Computed values

Ca3(BO3)2 (R-3c), N on O's site by r²SCAN with HSE06 band edges → (2+/+) thermodynamic transition level below the conduction band edge 6.33 eV, (+/0) thermodynamic transition level above the valence band edge 0.76 eV, donor ionization energy (+/0) 6.00 eV, acceptor ionization energy (0/-) 2.80 eV, (0/-) thermodynamic transition level below the conduction band edge 3.95 eV
monoclinic Ga₂O₃, C_{Ga}, site 4i at 0.09 0 0.29 by r²SCAN with HSE06 band edges (remark: further charges may be stable) → donor ionization energy (+/0) 0.03 eV